| Crystal | Space group | Functional | Result |
|---|---|---|---|
| Mg2Rh3As | R-3m | r2SCAN | permittivity at 633 nm (ε1) -5.5; permittivity at 633 nm (ε2) 26 |
| hexagonal Tl3W2Cl9 | P6_3/mmc | HSE06 | sizes of the largest moments within atomic spheres (W) 1.59 μB |